DFT results

When PdVTi2 (No. 40) is calculated with DFT (r2SCAN), the net moment is 0.00 μB per formula unit.

When InCrMoC (No. 187) is calculated with DFT (PBEsol) (remark: the magnetic order is undecided), the total magnetic moment is 0.00 μB/formula unit.

We ran HSEsol on Ni3Mg2O8 (No. 12) and found that its magnetic moment is 0.00 μB per formula unit.

When AlPtFe2C (No. 123) is calculated with MS-PBEl (remark: doubtful: the cell isn't fully relaxed; another spin order may be lower), the total spin moment per formula unit is 3.37 μB.

When Pd12MnY3 (No. 123) is calculated with DFT (r2SCAN), the net magnetic moment is 0.00 μB/formula unit.

We ran DFT (r2SCAN) on Al4La3SrO12 (No. 123) and found that its total spin moment is 0.00 μB per formula unit.

When CoPrGe (No. 109) is calculated with DFT (PBE) (remark: 4f moments left out), the net moment is 0.00 μB/formula unit.

We ran DFT (r2SCAN) on Zn3CuTa2 (No. 194) and found that its magnetic moment is 0.50 μB/formula unit.